DFT results

Compound & Space group & Method & Zn quadrupolar coupling constant C$_{Q}$ (absolute value) [MHz] & Highest pure quadrupole resonance frequency of zinc [MHz] & EFG V$_{zz}$ (B) [×10²¹ V/m²] & Asymmetry parameter of the electric field gradient at B & B quadrupolar coupling constant C$_{Q}$ (absolute value) [MHz] & Highest pure quadrupole resonance frequency of boron [MHz] \\
\hline
tetragonal B2 Co5 Hf2 Zn1 & P4/mbm, No. 127 & r2SCAN & 5.23 & 1.57 & -0.23 & 0.63 & 0.226 & 0.120 \\